First-principles data

Calculations on BeAl2SiN4 (space group Pc) with a calculation of effective masses (r2SCAN on HSE06's structure, without spin-orbit coupling) yield an electron DOS mass of 0.96 m₀, a hole density-of-states effective mass of 1.69 m₀, a ⟨m_h*⟩ of 1.08 m₀, a minimum energy separation to the next conduction band for states near the CBM of 0.14 eV, a lightest principal electron mass of 0.39 m₀ and a largest principal value of the conduction-band effective mass tensor of 0.61 m₀.